Simulation summary

compound & symmetry & theory & result \\
\hline
tetragonal V₄CrMn₃ & P4/mmm & r²SCAN & energy above hull (E_hull) 4 meV atom⁻¹; cohesive energy of the solid 4.15 eV atom⁻¹; DOS at the Fermi level 0.41 per eV per atom; unenhanced Sommerfeld coefficient γ 7.76 mJ/(mol K²); ρ 6.77 g/cm3 \\
monoclinic ordered Ta₀.₅Nb₀.₅Sb₂ & Cm & r²SCAN & energy above hull (E_hull) 0.0 meV atom⁻¹; cohesive energy of the solid 4.34 eV atom⁻¹; DOS at the Fermi level 0.11 per eV per atom; unenhanced Sommerfeld coefficient γ 0.81 mJ/(mol K²); ρ 9.23 g/cm3; energy of formation including the spin-orbit interaction -0.249 eV atom⁻¹ \\
monoclinic ScAgZn₁₁ & C2/m & r²SCAN & energy above hull (E_hull) 27 meV atom⁻¹; cohesive energy of the solid 1.92 eV atom⁻¹; DOS at the Fermi level 0.25 per eV per atom; unenhanced Sommerfeld coefficient γ 7.7 mJ/(mol K²); ρ 7.39 g/cm3 \\
tetragonal Ba₄Ag & I4/m & r²SCAN & energy above hull (E_hull) 14 meV atom⁻¹; cohesive energy of the solid 2.30 eV atom⁻¹; DOS at the Fermi level 0.88 per eV per atom; unenhanced Sommerfeld coefficient γ 10.35 mJ/(mol K²); ρ 4.20 g/cm3 \\